Calculated properties

AlO₄Ta (C2/m), aluminum self-interstitial, growth conditions most conducive to defect formation
functional: r2SCAN with HSE06 band edges
E_form at the VBM (q = +3): -7.45 eV
E_form at the VBM (q = +2): -4.30 eV
E_form at the VBM (q = +1): -0.42 eV
E_form at the VBM (q = 0): 4.87 eV
E_form at the VBM (q = -1): 9.81 eV

β-F₃Y, yttrium self-interstitial, growth conditions most conducive to defect formation
functional: r2SCAN with HSE06 band edges
E_form at the VBM (q = -3): 34.77 eV

Si2ON2 (Cmc21), Rh on Si's site, in the growth that favours it most
functional: r2SCAN with HSE06 band edges
E_form at the VBM (q = +1): 5.07 eV
E_form at the VBM (q = 0): 6.68 eV
E_form at the VBM (q = -1): 9.64 eV
E_form at the VBM (q = -2): 14.11 eV
E_form at the VBM (q = -3): 19.23 eV

skutterudite Co2Ge3S3 (R-3), Co vacancy, site 18f at 0.0 0.5 0.76, in the growth that favours it most
functional: r2SCAN with HSE06 band edges
remark: further charges may be stable
E_form at the VBM (q = +1): 2.61 eV
E_form at the VBM (q = 0): 2.34 eV
E_form at the VBM (q = -1): 2.63 eV

O₃PdSe (P2₁/m), oxygen self-interstitial, chemical potential limit: equilibrium with host decomposition phases
functional: r2SCAN+rVV10 with HSE06 band edges
remark: further charges may be stable
E_form at the VBM (q = 0): 2.66 eV
E_form at the VBM (q = -1): 3.68 eV
E_form at the VBM (q = -2): 5.42 eV

AsBe₂Ge₂P₃ (C2), carbon-on-arsenic substitution, growth conditions most conducive to defect formation
functional: r2SCAN with HSE06 band edges
E_form at the VBM (q = 0): 2.58 eV
E_form at the VBM (q = -1): 2.62 eV

alpha-Mg₃N₂, carbon-on-nitrogen substitution, lattice site 8a (0 0 0), growth environment most favourable for its incorporation
functional: r2SCAN with HSE06 band edges
E_form at the VBM (q = +3): 0.87 eV
E_form at the VBM (q = +2): 0.62 eV
E_form at the VBM (q = +1): 0.88 eV
E_form at the VBM (q = 0): 1.88 eV
E_form at the VBM (q = -1): 3.66 eV

BS2 (P21/c), Se on S's site, site 4e at 0.39 0.74 0.78, in the growth that favours it most
functional: r2SCAN+rVV10 with HSE06 band edges
E_form at the VBM (q = 0): 0.03 eV
E_form at the VBM (q = -1): 3.17 eV

C10Cl8 (P21/c), Se on Cl's site, site 4e at 0.47 0.5 0.16, in equilibrium with the phases into which the crystal would decompose
functional: r2SCAN+rVV10 with HSE06 band edges
E_form at the VBM (q = +1): 2.76 eV
E_form at the VBM (q = 0): 2.57 eV
E_form at the VBM (q = -1): 4.33 eV

Li4SrP2 (R-3m), La on Sr's site, in the growth that favours it most
functional: r2SCAN with HSE06 band edges
E_form at the VBM (q = +1): -1.17 eV
E_form at the VBM (q = 0): 0.46 eV

Cu₃PSe₄ (I4̄2m), copper monovacancy, lattice site 2a (0 0 0), growth environment most favourable for its incorporation
functional: r2SCAN with HSE06 band edges
E_form at the VBM (q = 0): 0.19 eV
E_form at the VBM (q = -1): 0.22 eV

greenockite (CdS), yttrium-on-cadmium substitution, growth conditions most conducive to defect formation
functional: r2SCAN+rVV10 with HSE06 band edges
remark: further charges may be stable
E_form at the VBM (q = +1): -0.86 eV
E_form at the VBM (q = 0): 1.34 eV

monoclinic O₃Y₂, carbon-on-oxygen substitution, lattice site 2a (0 0 0), growth environment most favourable for its incorporation
functional: r2SCAN with HSE06 band edges
E_form at the VBM (q = +4): -6.64 eV
E_form at the VBM (q = +3): -4.40 eV
E_form at the VBM (q = +1): 0.70 eV
E_form at the VBM (q = 0): 3.03 eV
E_form at the VBM (q = -1): 5.95 eV
E_form at the VBM (q = -2): 9.59 eV

moskvinite-(Y) (KNa₂O₁₅Si₆Y), oxygen monovacancy, Wyck. 8h, x/a = 0, y/b = 0.12, z/c = 0.41, allowed chemical potentials that minimize the defect's E_f
functional: r2SCAN with HSE06 band edges
remark: further charges may be stable
E_form at the VBM (q = +2): -5.52 eV
E_form at the VBM (q = 0): 1.30 eV

BaWTeO5F2 (P21/c), F on O's site, site 4e at 0.41 0.25 0.99, in the growth that favours it most
functional: r2SCAN with HSE06 band edges
remark: further charges may be stable
E_form at the VBM (q = +1): -2.04 eV

GaO₅ScSr₂ (Ima2), europium-on-strontium substitution, growth conditions most conducive to defect formation
functional: r2SCAN with HSE06 band edges
E_form at the VBM (q = +1): -2.35 eV
E_form at the VBM (q = 0): 0.18 eV
E_form at the VBM (q = -1): 5.08 eV